First-principles data

Task: estimate the PBEsol result for orthorhombic VNb2HfO8 [Pmmm, orthorhombic] (remark: another spin order may be lower).
Answer: total magnetic moment 2.43 μB per formula unit